Task: estimate the PET-OMat-S (machine-learned potential) result for Ga2Al3Sb5 [Cm].
Answer: unit cell volume 603.1 Å³ and number of atoms in the cell 20

Task: estimate the DFT (PBEsol) result for tetragonal SnGeSi6 [No. 111].
Answer: conventional cell volume 175.4 Å³ and number of formula units Z 1

Q: What does DFT (PBEsol) give for tetragonal Cs2SbOF5 [No. 107]?
A: The volume of the conventional unit cell (Z = 2) is 389.6 Å³.

Q: What does HISS give for HfSnO4 [Cmmm]?
A: The unit cell volume is 145.8 Å³ and the number of formula units Z is 2.

Task: estimate the DFT (r2SCAN) result for rhombohedral LaY3Ni14 [No. 160].
Answer: conventional cell volume (hexagonal axes) 757.0 Å³, number of formula units Z 3 and volume per atom 14.02 Å³

Task: estimate the r2SCAN+rVV10 result for SnSe2 [R-3m].
Answer: unit-cell volume (hexagonal axes, 9 atoms) 241.0 Å³

Q: What does PBEsol+D3(BJ) give for matlockite-type BaFI [No. 129]?
A: The cell volume V (Z = 2) is 160.7 Å³.

Task: estimate the MACE-MPA-0 (machine-learned potential) result for tetragonal Rh4NiAgZn6 [No. 139].
Answer: volume of the unit cell 334.0 Å³, number of atoms in the cell 24 and volume per atom 13.92 Å³

Task: estimate the DFT (r2SCAN) result for monoclinic Fe3CoB4 [No. 6].
Answer: conventional cell volume 63.76 Å³, number of formula units Z 1 and volume per atom 7.970 Å³

Task: estimate the SevenNet-0 (machine-learned potential) result for cubic BaLaTi2O6 [No. 225].
Answer: unit cell volume (40 atoms) 509.5 Å³ and volume per atom 12.74 Å³

Q: What does DFT (r2SCAN) give for Rb2Mg2O3 [P21/c]?
A: The unit cell volume is 224.8 Å³, the number of formula units Z is 2 and the volume per atom is 16.06 Å³.

Task: estimate the DFT (r2SCAN) result for orthorhombic Hf2V2CN3 [No. 65].
Answer: cell volume V 168.5 Å³ and number of formula units Z 2

Q: What does HSEsol give for Mo2Pd2GeSi [Pmc21]?
A: The cell volume V is 170.0 Å³ and the number of formula units Z is 2.

Task: estimate the PET-OMat-S (machine-learned potential) result for Ti4GaAlN2 [P-6m2].
Answer: unit cell volume 105.7 Å³ and number of atoms in the cell 8

Q: What does DFT (PBE) give for tetragonal Cs2Cd2Cl3I3 [No. 115]?
A: The unit cell volume (10 atoms) is 374.2 Å³ and the volume per atom is 37.42 Å³.

Task: estimate the r2SCAN+rVV10 result for orthorhombic In3ICl2 [No. 63].
Answer: conventional cell volume 777.1 Å³, number of atoms in the cell 24 and volume per atom 32.38 Å³